## Li₃RhH₄ [Cmcm], T/K = 300
r2SCAN meta-GGA results
median speed (heat carriers): 2.9 km/s
median lifetime (heat carriers): 4.6 ps

## Tl4YNp3Se8 [R-3m]
r2SCAN+rVV10 results
mean electron effective mass: 0.95 electron masses

## GaPSeS₃ [P1]
r2SCAN meta-GGA results
remark: signs depend on the cell's orientation
Pockels coefficient (r42): -1.55 pm/V
Pockels coefficient (r11): 1.03 pm/V
Pockels coefficient (r32): 0.71 pm/V
Pockels coefficient (r22): 0.67 pm/V
Pockels coefficient (r43): 0.65 pm/V
Pockels coefficient (r53): 0.44 pm/V

## CaZnGa₂ [Cmcm]
r2SCAN meta-GGA results
interband ε2 (0.5 eV): 45
interband ε2 (0.75 eV): 30
interband ε2 (1 eV): 33
interband ε2 (1.25 eV): 30
interband ε2 (1.5 eV): 34
interband ε2 (2 eV): 27

## C6H4BF3N2Se [P-1]
r2SCAN+rVV10 results
formation energy: -0.66 eV per atom

## V₅Ni₂Rh₅ [C2/m]
r2SCAN meta-GGA results
largest spin moment within a sphere: 0.42 μB

## Y4Ru2Pt [R-3m]
r2SCAN meta-GGA results
nearest neighbours (Y–Ru): 2.91 Å
nearest neighbours (Y–Pt): 2.97 Å

## lithium borocarbide (LiBC) [P6₃/mmc], T/K = 600
r2SCAN meta-GGA results
median speed (heat carriers along the best direction): 8.5 km/s
median lifetime (heat carriers along the best direction): 1.5 ps